Calculated properties

phonons alone in r²SCAN, at 300 K run on YMgCd in P-62m finished: electron mean free path at 300 K = 4.92 nm, phonon-limited electrical resistivity at 300 K (r2SCAN, including any spin-orbit correction) = 45.82 μΩ-cm